formula  symmetry  method  result
C$_2$H$_3$HgClN  P2$_1$/m, monoclinic  rVV10  volume of the conventional unit cell (16 atoms) 226.7 Å³
TaW$_6$Ti  P4/mmm, tetragonal  HSE06  volume of the conventional unit cell 127.5 Å³; number of formula units Z 1
CsPbAlCl$_6$  P312, trigonal  r²SCAN  volume of the conventional unit cell (Z = 1) 313.6 Å³
RbCdYBr$_3$Cl$_3$  P1, triclinic  PET-MAD-S 1.6 (machine-learned potential)  volume of the conventional unit cell (Z = 1) 317.5 Å³
Ba$_4$SrTa$_3$O$_{12}$  Im$\bar{3}$m, cubic  r²SCAN  volume of the conventional unit cell 597.6 Å³; number of formula units Z 2
ZnNi$_7$Al$_{16}$O$_{32}$  Cm, monoclinic  r2SCAN+U  volume of the conventional unit cell 1058 Å³; number of atoms in the cell 112
C$_6$H$_4$Br$_2$S$_3$  P2$_1$/c, monoclinic  r2SCAN+rVV10  volume of the conventional unit cell 907.8 Å³; number of formula units Z 4
Rb$_3$K$_5$Pd$_4$S$_4$Se$_4$  P1, triclinic  MACE-MPA-0+D3(BJ) (machine-learned potential)  volume of the conventional unit cell 515.9 Å³; number of atoms in the cell 20